Calculated properties

BaSb2B2O7 [R32], Co on Sb's site; r²SCAN with HSE06 band edges; charge-state transition level (+1/0) under the CBM 3.42 eV; charge-state transition level (0/−1) referenced to the VBM 2.17 eV; charge-state transition level (0/−1) under the CBM 1.42 eV
ordered CuSiAs0.5P1.5 [C2], calculated at 600 K; r2SCAN (remark: metallic, and in good metals electrons carry most of the heat; the lattice part leaves out scattering by electrons, so may be too high); intragrain lattice thermal conductivity along a for a grain size of 100 nm 3.4 W/m·K; lattice thermal conductivity κ_L of an individual 100 nm crystallite along the b axis 2.4 W/m·K; single-grain lattice thermal conductivity κ_l (c axis, 100 nm grain) 3.4 W/m·K
Cu2 Mg2 Pd3 [C2/m]; r2SCAN; 4d-projected local density of states at the Fermi level per eV per palladium atom 0.23; 3d-projected local density of states at the Fermi level per eV per copper atom 0.11
Ca3 Mg3 Sr1 [Cmmm]; r2SCAN; DOS at the Fermi level 0.73 per eV per atom
ordered Ba0.5Sr0.5AgTeF [P4mm], H_F, site fraction 1/8; r2SCAN; a 4.444 Å; lattice constant c 9.682 Å; mean dopant–neighbour distance over the 4 closest atoms 2.621 Å; change in cell volume per atom -0.119 %
ReSi on an AlGaN2 (000-1) substrate; r2SCAN; interfacial energy 1.14 J m⁻²
Fe6 Si1 [R-3m]; r2SCAN; mean Bader atomic volume of iron 11.2 Å^3; mean Bader atomic volume of silicon 13.4 Å^3
Au2 Pd1 Sn6 [C2/m]; r2SCAN; calculated E_g (with SOC) 0.00 eV
La1 Rh1 Zn4 [F-43m]; r2SCAN; 5d orbital population per La atom (occupied states) 3.1; DOS-weighted average of E − E_VBM over occupied La 5d states -2.89 eV; 4f orbital population per La atom (occupied states) 0.2; DOS-weighted average of E − E_VBM over occupied La 4f states -2.09 eV; 4d orbital population per Rh atom (occupied states) 8.5; DOS-weighted average of E − E_VBM over occupied Rh 4d states -2.15 eV
Ni5 Te1 Zn1 [P4/mmm]; r2SCAN; 3d orbital population per Ni atom (occupied states) 9.0; band center ε_3d − E_F of occupied Ni states -1.77 eV; 3d orbital population per Zn atom (occupied states) 10; band center ε_3d − E_F of occupied Zn states -7.14 eV; 5s orbital population per Te atom (occupied states) 1.7; band center ε_5s − E_F of occupied Te states -13.12 eV
C10H16N2O3Se4 [C2/c]; HSE06+D3(BJ); average electron effective mass 4.65 m_e
Ga1 Zn3 Zr2(0001) surface [R-3m]; r2SCAN; adsorption energy of intact CH4 (r²SCAN) -0.26 eV
Bi8Se5Cl [R-3m], far pair; r²SCAN+D3(BJ) (remark: doubtful); defect–defect interaction energy (negative if attractive) 0.232 eV
N in place of Ge at the interface of Al(001) on Ge(001), 1.55×10¹⁴ per cm²; r2SCAN (remark: another sort of site lies lower; an idealized interface; this method failed its lab check); relative energy E_rel on an interior Ge lattice site (main interface site taken as zero) 2.79 eV; substitutional dopant energy in the sixth germanium atomic layer from the interface, referenced to the primary interface site 2.71 eV; relative energy (Ge site in the 3rd Ge atomic layer vs. main interface site) 2.29 eV; energy of the substitutional solute in the first atomic layer on the Ge side, relative to the primary interface site 0.00 eV; ΔE (interface interstitial minus main interface site) -0.82 eV; ΔE (interstitial in Al bulk minus main interface site) -0.61 eV
Fe2 Ga1 Ge1 [Fm-3m]; PBEsol; bulk elastic modulus 209 GPa
Ag1 F1 Na2 Po1 [P4/mmm]; HSE06; calculated bandgap 0.0 eV